DFT results

When CaZnGe (P-6m2) is calculated with r2SCAN meta-GGA, the d_NN(Zn–Ge) is 2.44 Å, the d_NN(Ca–Ge) is 3.20 Å and the d_NN(Ca–Zn) is 3.22 Å.
We ran r2SCAN+rVV10 with HSE06 band edges on ZnTe (100) (F4̄3m)/CuSbS₂ (001) (Pnma) and found that its VBO (film − the substrate) is 0.581 eV and its CBO (film − the substrate) is 0.976 eV.
When SrCo₂Sb₂ (I4/mmm, tetragonal) is calculated with PET-OMat-S (machine-learned potential), the stiffness matrix element C44 is 34.46 GPa, the Poisson's ratio (Voigt–Reuss–Hill average) is 0.278, the longitudinal wave velocity of the polycrystalline aggregate is 3.956 km/s, the polycrystalline transverse sound velocity is 2.194 km/s and the Debye temperature from elastic constants is 261.9 K.
When LaPt2GeSi (P4/nmm) is calculated with r2SCAN meta-GGA (remark: metallic, and in good metals electrons carry most of the heat), the K/G is 3.08, the compressional wave velocity is 4.33 km/s, the shear wave velocity is 2.06 km/s, the mean sound speed is 2.32 km/s, the Debye temp. is 259 K and the minimal lattice thermal conductivity (k_min) is 0.66 W m-1 K-1.
We ran AMSET without the carriers' screening of phonons (r2SCAN's bands fitted to HSE06's, with spin-orbit coupling) on Sr₂GaGeP (P2₁/m, monoclinic) and found that its hole mobility at 600 K (AMSET) is 77 cm² V⁻¹ s⁻¹, its peak thermoelectric power factor (PF) for holes calculated with AMSET at 600 K is 10.5 μW/(cm K²), its S (AMSET, p = 10¹⁹ cm⁻³, T = 600 K) is 266 μV K⁻¹, its ZT_max (p-type, T = 600 K, κ_ph assumed) is 0.47, its AMSET hole mobility along the second-best axis at 600 K is 22 cm² V⁻¹ s⁻¹ and its Fröhlich scattering rate for holes in the pristine material at 600 K is 89.2 per ps.
We ran r2SCAN meta-GGA on Mn₂Pt₅Cu (I4/mmm, tetragonal) and found that its d_NN(Mn–Pt) is 2.73 Å, its d_NN(Pt–Cu) is 2.73 Å and its d_NN(Pt–Pt) is 2.73 Å.
When CdZnTeSe (I212121) is calculated with r2SCAN and r2SCAN+rVV10 (remark: signs depend on the cell's orientation), the electronic term of the EO tensor element r63 is 3.20 pm/V, the electronic term of the EO tensor element r41 is 3.25 pm/V and the electronic term of the EO tensor element r52 is 3.27 pm/V.
We ran PET-OMAD-S (machine-learned potential) on Sn₅Ge₄Pb₃ (P3m1, trigonal) and found that its frequency of the lowest Γ-point optical mode (negative values denote imaginary frequencies) is 15.75 cm^-1.